r²SCAN predicts that ScRh₃P₂ in C2/m, #12 has an avg. Im ε_inter for λ from 800 to 2500 nm of 29. r²SCAN predicts that LaPd3PtB in P6/mmm has an avg. Im ε_inter for λ from 800 to 2500 nm of 31.